First-principles data

formula  method  remark  index of refraction at 1550 nm
glassy Ge<sub>37</sub>Te<sub>29</sub>Se<sub>34</sub> (at.%)  r²SCAN with HSE06's shift  a learned potential made the glass  3.295
glassy Ge<sub>31</sub>As<sub>19</sub>Se<sub>50</sub> (at.%)  r²SCAN with HSE06's shift  a learned potential made the glass  3.092
glassy As<sub>29</sub>Te<sub>33</sub>Se<sub>38</sub> (at.%)  r²SCAN with HSE06's shift  a learned potential made the glass  3.490
glassy In<sub>11</sub>Si<sub>21</sub>Te<sub>68</sub> (at.%)  r²SCAN with HSE06's shift  a learned potential made the glass  3.219
amorphous Ge35S65  r²SCAN with HSE06's shift  a learned potential made the glass  2.127
amorphous Sb25Ga16Te53Se6  r²SCAN with HSE06's shift  a learned potential made the glass  4.189
amorphous Si26Ge24Te26Se24  r²SCAN with HSE06's shift  a learned potential made the glass  3.139
glassy Ge<sub>40</sub>Se<sub>40</sub>Sb<sub>20</sub>  r²SCAN with HSE06's shift  a learned potential made the glass  4.248
glassy Ga<sub>9</sub>Sb<sub>38</sub>Te<sub>53</sub> (at.%)  r²SCAN with HSE06's shift  a learned potential made the glass  4.848
glassy Ge<sub>31</sub>Si<sub>22</sub>Te<sub>30</sub>Se<sub>17</sub> (at.%)  r²SCAN with HSE06's shift  a learned potential made the glass  3.428
glassy Si<sub>11</sub>Te<sub>39</sub>S<sub>50</sub> (at.%)  r²SCAN with HSE06's shift  a learned potential made the glass  3.283
glassy In<sub>9</sub>Ge<sub>8</sub>Sb<sub>12</sub>Se<sub>71</sub> (at.%)  r²SCAN with HSE06's shift  a learned potential made the glass  2.868
glassy Ge<sub>25</sub>Si<sub>13</sub>Te<sub>52</sub>Se<sub>10</sub> (at.%)  r²SCAN with HSE06's shift  a learned potential made the glass  3.603
amorphous Sb17Te51Se32  r²SCAN with HSE06's shift  a learned potential made the glass  4.478
glassy Ge<sub>37</sub>Sb<sub>25</sub>S<sub>38</sub> (at.%)  r²SCAN with HSE06's shift  a learned potential made the glass  3.800
glassy Ge<sub>12</sub>Sb<sub>26</sub>Te<sub>62</sub> (at.%)  r²SCAN with HSE06's shift  a learned potential made the glass  4.836